Simulation summary

crystal; symmetry; method; remark; result
Sb2O3; Fdd2; DFT (PBE); doubtful; volume of the unit cell (Z = 8) 1071 Å³
NiSi2; Fm-3m; DFT (PBEsol); -; volume of the unit cell (12 atoms) 157.5 Å³
Sr2Rh2Br; P6_3/mmc; r²SCAN+rVV10; -; "volume of the unit cell (Z = 2) 272.6 Å³; volume per atom 27.26 Å³"
InSiHSe4; P2; r²SCAN+rVV10; -; volume of the unit cell (Z = 2) 344.3 Å³
B1 MgSe; -; PET-MAD-S 1.6 (machine-learned potential); -; "volume of the unit cell (Z = 4) 164.2 Å³; volume per atom 20.53 Å³"
K2HgSnS4; C2; r²SCAN+rVV10; -; "volume of the unit cell (Z = 2) 428.6 Å³; volume per atom 26.79 Å³"
TaNb3P4; C2; PET-MAD-S 1.6+D3(BJ) (machine-learned potential); -; "volume of the unit cell 250.2 Å³; number of formula units Z 2"
Rb2Cr2US6; C2/m; r²SCAN+rVV10; -; "volume of the unit cell 543.4 Å³; number of atoms in the cell 22"